Simulation summary

Calculations on AgSe in C2/c with DFT (r2SCAN) yield an ε2^inter(0.5 eV) of 11, an ε2^inter(0.75 eV) of 6.7, an ε2^inter(1 eV) of 8.3, an ε2^inter(1.25 eV) of 12, an ε2^inter(1.5 eV) of 14 and an ε2^inter(2 eV) of 10.
Calculations on Mo3InSe3 in P63/m, #176 with DFT (r2SCAN) yield an ε2^inter(0.5 eV) of 0.01, an ε2^inter(0.75 eV) of 0.08, an ε2^inter(1 eV) of 0.82, an ε2^inter(1.25 eV) of 0.81, an ε2^inter(1.5 eV) of 4.4 and an ε2^inter(2 eV) of 7.2.
Calculations on Pt2MoTi in P4/mmm, #123 with DFT (r2SCAN) yield an ε2^inter(0.5 eV) of 35, an ε2^inter(0.75 eV) of 37, an ε2^inter(1 eV) of 35, an ε2^inter(1.25 eV) of 41, an ε2^inter(1.5 eV) of 41 and an ε2^inter(2 eV) of 38.
With r2SCAN+rVV10, we obtain for CeAg3Br2Cl6 in C2/m an ε2^inter(0.5 eV) of 2.6, an ε2^inter(0.75 eV) of 5.6, an ε2^inter(1 eV) of 4.5, an ε2^inter(1.25 eV) of 3.9, an ε2^inter(1.5 eV) of 2.8 and an ε2^inter(2 eV) of 1.9.
With DFT (r2SCAN), we obtain for ScHf2Pt9 in P4/mmm an ε2^inter(0.5 eV) of 15, an ε2^inter(0.75 eV) of 16, an ε2^inter(1 eV) of 13, an ε2^inter(1.25 eV) of 14, an ε2^inter(1.5 eV) of 19 and an ε2^inter(2 eV) of 38.
With DFT (r2SCAN), we obtain for Ru3Rh3Pt in P63/m an ε2^inter(0.5 eV) of 237, an ε2^inter(0.75 eV) of 136, an ε2^inter(1 eV) of 79, an ε2^inter(1.25 eV) of 62, an ε2^inter(1.5 eV) of 53 and an ε2^inter(2 eV) of 46.
With DFT (r2SCAN), we obtain for GaPt4Sc2Si in Amm2, #38 an ε2^inter(3 eV) of 15 and an ε2^inter(5 eV) of 10.
With DFT (r2SCAN), we obtain for AlCo2Fe2 in R-3m, #166 an ε2^inter(3 eV) of 15 and an ε2^inter(5 eV) of 6.2.
With DFT (r2SCAN), we obtain for GaNi6As in P4/mmm, #123 an ε2^inter(0.5 eV) of 43, an ε2^inter(0.75 eV) of 44, an ε2^inter(1 eV) of 77, an ε2^inter(1.25 eV) of 68, an ε2^inter(1.5 eV) of 57 and an ε2^inter(2 eV) of 25.
With DFT (r2SCAN), we obtain for Mg2La6N in Fm-3m, #225 an ε2^inter(3 eV) of 6.6 and an ε2^inter(5 eV) of 2.9.
Calculations on AgPd3Y4 in Pmm2, #25 with DFT (r2SCAN) yield an ε2^inter(3 eV) of 7.1 and an ε2^inter(5 eV) of 6.0.
With DFT (r2SCAN), we obtain for Ca2PdGa2 in C2/m an ε2^inter(0.5 eV) of 73, an ε2^inter(0.75 eV) of 51, an ε2^inter(1 eV) of 34, an ε2^inter(1.25 eV) of 24, an ε2^inter(1.5 eV) of 18 and an ε2^inter(2 eV) of 13.
With DFT (r2SCAN), we obtain for Ni2CaP4 in Fddd, #70 an ε2^inter(0.5 eV) of 33, an ε2^inter(0.75 eV) of 22, an ε2^inter(1 eV) of 19, an ε2^inter(1.25 eV) of 15, an ε2^inter(1.5 eV) of 13 and an ε2^inter(2 eV) of 12.
With DFT (r2SCAN), we obtain for VMo2B4 in Immm an ε2^inter(3 eV) of 12 and an ε2^inter(5 eV) of 13.
With DFT (r2SCAN), we obtain for CaSr2 in I4/mmm, #139 an ε2^inter(3 eV) of 2.1 and an ε2^inter(5 eV) of 1.9.
Calculations on Pd2Ca3Ge3 in Cmcm, #63 with DFT (r2SCAN) yield an ε2^inter(3 eV) of 9.0 and an ε2^inter(5 eV) of 5.9.
With DFT (r2SCAN), we obtain for Y4AuGaO in Cmcm an ε2^inter(3 eV) of 9.9 and an ε2^inter(5 eV) of 4.3.
With DFT (r2SCAN), we obtain for GaZnV4C2 in P-6m2, #187 an ε2^inter(0.5 eV) of 53, an ε2^inter(0.75 eV) of 41, an ε2^inter(1 eV) of 39, an ε2^inter(1.25 eV) of 29, an ε2^inter(1.5 eV) of 22 and an ε2^inter(2 eV) of 19.
Calculations on Al4La3Ge6 in P-3m1, #164 with DFT (r2SCAN) yield an ε2^inter(0.5 eV) of 48, an ε2^inter(0.75 eV) of 28, an ε2^inter(1 eV) of 18, an ε2^inter(1.25 eV) of 17, an ε2^inter(1.5 eV) of 20 and an ε2^inter(2 eV) of 14.
With DFT (r2SCAN), we obtain for EuZn13 in Fm-3c an ε2^inter(0.5 eV) of 57, an ε2^inter(0.75 eV) of 46, an ε2^inter(1 eV) of 52, an ε2^inter(1.25 eV) of 59, an ε2^inter(1.5 eV) of 46 and an ε2^inter(2 eV) of 41.
With DFT (r2SCAN), we obtain for Mo4VSi3 in I4/mcm, #140 an ε2^inter(0.5 eV) of 103, an ε2^inter(0.75 eV) of 83, an ε2^inter(1 eV) of 50, an ε2^inter(1.25 eV) of 44, an ε2^inter(1.5 eV) of 35 and an ε2^inter(2 eV) of 24.
With DFT (r2SCAN), we obtain for Ru5NbY2Si2 in P4/mbm, #127 an ε2^inter(3 eV) of 23 and an ε2^inter(5 eV) of 12.
With DFT (r2SCAN), we obtain for La3RhGa in C2/m an ε2^inter(0.5 eV) of 75, an ε2^inter(0.75 eV) of 49, an ε2^inter(1 eV) of 34, an ε2^inter(1.25 eV) of 29, an ε2^inter(1.5 eV) of 28 and an ε2^inter(2 eV) of 21.
Calculations on TiIr2Cu in P4/mmm with DFT (r2SCAN) yield an ε2^inter(3 eV) of 28 and an ε2^inter(5 eV) of 8.4.